AcAgTeSe (R-3m) was studied in r2SCAN+rVV10, where its number of electrons in occupied 4d states per Ag atom equals 9.9, its VBM-referenced center of mass of the occupied Ag 4d partial DOS equals -3.62 eV, its number of electrons in occupied 6d states per Ac atom equals 1.9, its number of electrons in occupied 5f states per Ac atom equals 0.5, its VBM-referenced center of mass of the occupied Ac 5f partial DOS equals -2.51 eV and its number of electrons in occupied 5s states per Te atom equals 1.7.
Within r2SCAN+rVV10, C3H7ClOSn (P21/c) is found to have an E_above_hull of 80 meV per atom, a cohesive energy of 4.08 eV atom⁻¹, a density ρ of 2.47 g/cm³ and an energy of formation including the spin-orbit interaction of -0.458 eV atom⁻¹.
Ti2Cu4GaAl (P4/mmm) was studied in DFT (r2SCAN), where its 450 nm reflectance equals 36 %, its 550 nm reflectance equals 36 %, its 633 nm reflectance equals 44 % and its 650 nm reflectance equals 45 %.
Within r2SCAN+rVV10, PdTh2Se4 (Fdd2) is found to have a Vzz(Th) of 8.63 ×10²¹ V/m², an asymmetry parameter η of the Th EFG tensor of 0.70, a Th quadrupolar coupling constant CQ (absolute value) of 649 MHz and a highest nuclear quadrupole resonance frequency of thorium of 180 MHz.